Simulation summary

Formula, Symmetry, Theory, Im ε_inter at ħω = 3 eV, Im ε_inter at ħω = 5 eV
ordered Ba0.5Sr0.5Zn2, Immm, DFT (r2SCAN), 4.3, 3.5
Ga1 Nb5 Ta2, I4/mmm, DFT (r2SCAN), 16, 16